{"compound": "monoclinic AuPO₄", "space_group": "No. 15", "system": "T = 600 K", "method": "DFT-r2SCAN", "heat-carrier mean free path (median) [nm]": 28, "median group speed of heat-conducting phonon modes [km/s]": 2.6, "median relaxation time τ of the heat carriers [ps]": 9.8}
{"compound": "cubic Ta₃AuAl₂C", "space_group": "No. 227", "method": "DFT-r2SCAN", "density [g/cm^3]": 12.91, "decomposition energy ΔE_d (compound minus competing phases) [meV per atom]": -18, "crystal binding energy relative to isolated atoms [eV/atom]": 6.57, "electronic density of states at the Fermi level N(E_F) [per eV per atom]": 0.32}
{"compound": "monoclinic LuScIn₄S₈", "space_group": "No. 12", "system": "-2% (010) biaxial strain", "method": "DFT-r2SCAN", "largest S–ligand distance in the first coordination shell [Å]": 2.665, "strain along the (010) plane normal [%]": 2.445}
{"compound": "RbSmS2", "space_group": "R-3m", "method": "r2SCAN+rVV10", "electron DOS effective mass [mₑ]": 1.3, "effective density of states for electrons at T = 300 K [cm⁻³]": 3.9e+19, "splitting between the lowest and second-lowest conduction bands [eV]": 2.58, "valence-band hole effective mass [mₑ]": 0.90, "density-of-states mass m_d* for holes [mₑ]": 1.8, "valence-band effective DOS at 300 K [cm⁻³]": 6e+19}